{"formula": "trigonal Cd4Na2S5", "sg": "P3m1", "xc": "r2SCANh", "unit cell volume (11 atoms) [Å³]": 262.6}
{"formula": "orthorhombic BiNbO6Sr2", "sg": "Pmm2", "xc": "SevenNet-l3i5 (machine-learned potential)", "unit cell volume [Å³]": 176.4, "number of atoms in the cell": 10, "volume per atom [Å³]": 17.64}
{"formula": "Tl2SnO3", "sg": "Pnma", "xc": "DFT (r2SCAN)", "unit cell volume (Z = 4) [Å³]": 420.0}
{"formula": "rhombohedral B3Nb5Ti", "sg": "R3", "xc": "PET-OMat-S (machine-learned potential)", "unit cell volume (hexagonal axes) [Å³]": 397.0, "number of atoms in the cell": 27, "volume per atom [Å³]": 14.70}
{"formula": "NbPtS2Se2", "sg": "C2/m", "xc": "r2SCAN+rVV10", "unit cell volume (12 atoms) [Å³]": 258.7}
{"formula": "hexagonal CuHf5Sn3", "sg": "P63/mcm", "xc": "DFT (PBE)", "unit cell volume [Å³]": 377.0, "number of atoms in the cell": 18}
{"formula": "La2CdPtO6", "sg": "P21/c", "xc": "r2SCAN+rVV10", "unit cell volume [Å³]": 271.0, "number of atoms in the cell": 20, "volume per atom [Å³]": 13.55}
{"formula": "stannite Cu2CdSnSe4", "sg": "I-42m", "xc": "hybrid DFT (HSE06)", "unit cell volume (16 atoms) [Å³]": 397.4}
{"formula": "orthorhombic Dy4GaS9Sb", "sg": "Aea2", "xc": "RPBE", "unit cell volume (120 atoms) [Å³]": 2778}
{"formula": "rhombohedral B5Bi2P2Sb", "sg": "R3m", "xc": "r2SCAN+D3(BJ)", "unit cell volume (hexagonal axes) [Å³]": 485.0, "number of atoms in the cell": 30}
{"formula": "rhombohedral Ir3MnSi4", "sg": "R3", "xc": "DFT (PBEsol)", "unit cell volume (hexagonal axes, 24 atoms) [Å³]": 306.1}
{"formula": "Co4GaAlSn2", "sg": "Pmmm", "xc": "DFT (PBEsol)", "unit cell volume [Å³]": 105.3, "number of atoms in the cell": 8}
{"formula": "monoclinic Ge4MoV", "sg": "C2/m", "xc": "DFT (PBEsol)", "unit cell volume (12 atoms) [Å³]": 174.7}
{"formula": "cubic As12HoMn4", "sg": "Im-3", "xc": "DFT (PBE)", "unit cell volume (Z = 2) [Å³]": 606.6, "volume per atom [Å³]": 17.84}
{"formula": "tetragonal Al8Mn4Nd", "sg": "I4/mmm", "xc": "DFT (r2SCAN)", "unit cell volume [Å³]": 412.4, "number of atoms in the cell": 26}
{"formula": "KLa5S8", "sg": "I-4", "xc": "DFT (r2SCAN)", "unit cell volume [Å³]": 686.3, "number of atoms in the cell": 28, "volume per atom [Å³]": 24.51}